Formula  Space group  Method  Result
CrSi2O5  C2/m  r2SCAN+U  unit cell volume (Z = 4) 481.0 Å³
SrCaSi2N4  P-1  r2SCAN  cell volume 213.1 Å³; number of formula units Z 2
TaV3Ga2  C2/m  r2SCAN  volume of the conventional unit cell 349.4 Å³; number of atoms in the cell 24
MgCd2SeTe2  C2  MS1  unit-cell volume (Z = 2) 349.6 Å³; volume per atom 29.13 Å³
ordered Zn0.4Cd0.6Se0.2S0.8  Cm  LDA  unit cell volume 447.2 Å³; number of atoms in the cell 20
ZrSn  Cmcm  PET-OMat-S (machine-learned potential)  unit cell volume (8 atoms) 186.9 Å³
ferruccite (sodium fluoroborate)  -  r2SCAN  conventional cell volume (24 atoms) 301.4 Å³
Rh5GaP  P4/mmm  HSEsol  unit cell volume 94.08 Å³; number of formula units Z 1
MgAlF5  C2/c  r2SCAN  unit-cell volume (Z = 4) 312.8 Å³
GeBiSbTe4  Cm  rev-vdW-DF2  volume of the conventional unit cell (28 atoms) 893.5 Å³
ordered Ga0.5In0.5As0.5Sb0.5  P3m1  r2SCAN  cell volume V 344.7 Å³; number of atoms in the cell 12
HfZrTiN3  Imm2  PET-OMAD-S (machine-learned potential)  unit cell volume 130.5 Å³; number of atoms in the cell 12; volume per atom 10.88 Å³